First-principles data

Within r2SCAN+U and HSE06, CoTiV4O12 (space group C2) (remark: signs depend on the cell's orientation) is found to have a d14 of -3.2 pC/N, a d16 of -9.7 pC/N, a d21 of -12.8 pC/N, a d22 of 4.7 pC/N, a d23 of 8.0 pC/N and a d25 of 13.5 pC/N. monoclinic lithium chromium pyrophosphate (space group No. 4) was studied in r2SCAN+U and HSE06 (remark: signs depend on the cell's orientation), where its d34 equals 2.9 pC/N and its d36 equals 0.2 pC/N. triclinic Li3VO4·8H2O (space group No. 1) was studied in r2SCAN+rVV10 and r2SCAN (remark: signs depend on the cell's orientation), where its d21 equals -0.8 pC/N, its d22 equals -0.6 pC/N, its d23 equals -0.5 pC/N, its d24 equals 1.0 pC/N, its d25 equals -2.1 pC/N and its d26 equals 4.2 pC/N. Within r2SCAN+rVV10 and r2SCAN, defect chalcopyrite magnesium gallium selenide (remark: signs depend on the cell's orientation) is found to have a d14 of 3.8 pC/N, a d15 of -0.2 pC/N, a d31 of -1.0 pC/N and a d36 of 7.3 pC/N. Within DFT-r2SCAN, Co4SnSe8 (space group F-43m) (remark: signs depend on the cell's orientation) is found to have a d14 of 1.2 pC/N. monoclinic CaZn3F8 (space group No. 8) was studied in DFT-r2SCAN (remark: signs depend on the cell's orientation), where its d31 equals 2.3 pC/N, its d32 equals -2.6 pC/N, its d33 equals 5.8 pC/N and its d35 equals -10.5 pC/N. Within r2SCAN+rVV10 and r2SCAN, tetragonal Zn2SiTe4 (space group No. 121) (remark: signs depend on the cell's orientation) is found to have a d14 of -1.6 pC/N and a d36 of -3.4 pC/N. hexagonal TlV3O6(SeO3)2 (space group No. 173) was studied in DFT-r2SCAN (remark: signs depend on the cell's orientation), where its d14 equals 4.9 pC/N, its d15 equals -3.0 pC/N, its d31 equals -0.6 pC/N and its d33 equals -6.7 pC/N. Within r2SCAN+rVV10 and r2SCAN, tetragonal Ba2ZnTe2F2 (space group No. 115) (remark: signs depend on the cell's orientation) is found to have a d15 of 1.3 pC/N and a d31 of -1.0 pC/N. monoclinic YZrO3 (space group No. 5) was studied in DFT-r2SCAN (remark: signs depend on the cell's orientation), where its d14 equals 0.9 pC/N, its d16 equals 1.6 pC/N, its d21 equals -0.1 pC/N, its d22 equals 0.7 pC/N, its d23 equals 0.8 pC/N and its d25 equals 1.9 pC/N. Within r2SCAN+rVV10 and r2SCAN, tetragonal Al2SeS2 (space group No. 109) (remark: signs depend on the cell's orientation) is found to have a d15 of -5.1 pC/N, a d31 of -2.2 pC/N and a d33 of 2.7 pC/N. Ag2CdSiTe3S (space group Cm) was studied in r2SCAN+rVV10 and r2SCAN (remark: signs depend on the cell's orientation), where its d31 equals -3.1 pC/N, its d32 equals 4.0 pC/N, its d33 equals -0.5 pC/N and its d35 equals 0.7 pC/N. Within DFT-r2SCAN, tetragonal ZnBeGe2N4 (space group No. 82) (remark: signs depend on the cell's orientation) is found to have a d14 of -0.6 pC/N, a d15 of 0.6 pC/N, a d31 of 0.4 pC/N and a d36 of -1.1 pC/N. orthorhombic Ga5As3S3 (space group No. 25) was studied in DFT-r2SCAN (remark: signs depend on the cell's orientation), where its d15 equals -7.1 pC/N, its d24 equals -5.3 pC/N, its d31 equals -1.7 pC/N, its d32 equals 0.6 pC/N and its d33 equals 0.5 pC/N. Within DFT-r2SCAN, KBi(SO4)Cl2 (space group P212121) (remark: signs depend on the cell's orientation) is found to have a d14 of -5.0 pC/N, a d25 of 12.1 pC/N and a d36 of 16.0 pC/N. orthorhombic cesium triborate (space group No. 19) was studied in DFT-r2SCAN (remark: signs depend on the cell's orientation), where its d14 equals 0.6 pC/N, its d25 equals -3.7 pC/N and its d36 equals -6.2 pC/N.